Computed values

Within r2SCAN+D3(BJ), PtTiSnSe6 [P312, no. 149] is found to have a volume of the conventional unit cell (Z = 1) of 216.4 Å³ and a volume per atom of 24.04 Å³.
RuNiCa2O6 [C2/m, no. 12] was studied in r2SCAN+U, where its volume of the conventional unit cell equals 225.6 Å³ and its number of formula units Z equals 2.